{"formula": "ScCo4Pd", "sg": "F-43m", "xc": "r²SCAN", "unit cell volume [Å³]": 312.5, "number of formula units Z": 4}
{"formula": "BeMgGe₂P₄", "sg": "I4̄, #82", "xc": "TM", "unit cell volume [Å³]": 309.6, "number of atoms in the cell": 16}
{"formula": "Ga₄Ge₄Te₃S", "sg": "Pm, #6", "xc": "r2SCAN+rVV10", "cell volume [Å³]": 317.5, "number of formula units Z": 1}
{"formula": "NiRh3", "sg": "P4/mmm", "xc": "r²SCAN", "cell volume V [Å³]": 52.28, "number of atoms in the cell": 4}
{"formula": "Cd₄As₇P", "sg": "P1, #1", "xc": "GGA-PBEsol", "unit-cell volume [Å³]": 318.2, "number of formula units Z": 1}
{"formula": "Ti4Co6Rh2In3Ge", "sg": "R-3m", "xc": "r²SCAN", "unit cell volume (hexagonal axes, 48 atoms) [Å³]": 678.2}
{"formula": "Sn", "sg": "P63/mmc", "xc": "r²SCAN", "cell volume V (4 atoms) [Å³]": 109.1}
{"formula": "LaSbS", "sg": "P4/nmm", "xc": "PET-MAD-S 1.6 (machine-learned potential)", "volume of the unit cell [Å³]": 160.0, "number of formula units Z": 2}
{"formula": "PbTeWO6", "sg": "P3", "xc": "WC", "volume of the unit cell (9 atoms) [Å³]": 134.5}
{"formula": "KNaNb₂O₆", "sg": "P4/mmm, #123", "xc": "GGA-PBEsol", "unit cell volume (10 atoms) [Å³]": 124.4}
{"formula": "KGeTaO5", "sg": "P21/c", "xc": "r²SCAN", "volume of the unit cell (Z = 8) [Å³]": 985.6}
{"formula": "C₁₈H₁₃N₃O₃", "sg": "P1̄, #2", "xc": "r2SCAN+rVV10", "volume of the unit cell (Z = 2) [Å³]": 700.8, "volume per atom [Å³]": 9.470}
{"formula": "InSbO₃", "sg": "P4̄3m, #215", "xc": "r2SCAN+rVV10", "cell volume (Z = 16) [Å³]": 1157}
{"formula": "W₂AgNi", "sg": "Pmmm, #47", "xc": "r²SCAN", "volume of the conventional unit cell (Z = 1) [Å³]": 58.80}
{"formula": "zinc-blende GaAs", "sg": "F4̄3m, #216", "xc": "bond-order (force field)", "volume of the unit cell [Å³]": 181.7, "number of formula units Z": 4, "volume per atom [Å³]": 22.71}
{"formula": "Cd₂Hg₂Te₃S", "sg": "P1, #1", "xc": "mBEEF", "conventional cell volume (8 atoms) [Å³]": 261.3}
{"formula": "ScAlO₃", "sg": "R3̄c, #167", "xc": "MACE-MPA-0 (machine-learned potential)", "conventional cell volume (hexagonal axes, 30 atoms) [Å³]": 289.4}
{"formula": "Ca₃SbP", "sg": "Cm, #8", "xc": "r2SCAN+rVV10", "unit cell volume [Å³]": 620.8, "number of formula units Z": 4}
{"formula": "InGaAl5PAs6", "sg": "Cm", "xc": "GGA-PBE", "cell volume [Å³]": 669.7, "number of formula units Z": 2}
{"formula": "Ba₂CuZnSn₂", "sg": "P6̄m2, #187", "xc": "r²SCAN", "unit cell volume (6 atoms) [Å³]": 186.4, "volume per atom [Å³]": 31.07}
{"formula": "Sc₂FeCoO₆", "sg": "R3, #146", "xc": "GGA-PBEsol", "unit cell volume (hexagonal axes, Z = 3) [Å³]": 308.0}
{"formula": "GdAuSi", "sg": "P6₃/mmc, #194", "xc": "GGA-PBE", "cell volume V [Å³]": 128.3, "number of atoms in the cell": 6}
{"formula": "calcite LuBO₃", "xc": "HSE", "unit-cell volume (hexagonal axes, 30 atoms) [Å³]": 341.1}
{"formula": "TaSSe", "sg": "R3m, #160", "xc": "PBE+D3(BJ)", "volume of the unit cell (hexagonal axes) [Å³]": 182.3, "number of atoms in the cell": 9}
{"formula": "TaCo₂Cu", "sg": "Immm, #71", "xc": "PET-OMat-S (machine-learned potential)", "unit cell volume [Å³]": 99.87, "number of formula units Z": 2}
{"formula": "Cu₂STe", "sg": "P4̄m2, #115", "xc": "r2SCAN-L", "cell volume [Å³]": 83.85, "number of atoms in the cell": 4}
{"formula": "Na₂Mg₂GeSe", "sg": "Pmm2, #25", "xc": "PW91", "volume of the unit cell (Z = 1) [Å³]": 170.1, "volume per atom [Å³]": 28.35}
{"formula": "AlAgZn", "sg": "P-6m2", "xc": "WC", "unit cell volume (Z = 1) [Å³]": 48.28, "volume per atom [Å³]": 16.09}
{"formula": "KLi2Sb", "sg": "R-3m", "xc": "DFT-LDA", "volume of the conventional unit cell (hexagonal axes) [Å³]": 303.3, "number of formula units Z": 3, "volume per atom [Å³]": 25.27}
{"formula": "2H-SnS2", "sg": "P-3m1", "xc": "r2SCAN+D3(BJ)", "conventional cell volume (3 atoms) [Å³]": 68.63}
{"formula": "Ac3BiFe4O12", "sg": "R3", "xc": "r2SCAN+U", "unit cell volume (hexagonal axes) [Å³]": 757.2, "number of formula units Z": 3}
{"formula": "MgCu2S2", "sg": "R-3m", "xc": "PET-OMAD-S (machine-learned potential)", "volume of the unit cell (hexagonal axes, 15 atoms) [Å³]": 231.8}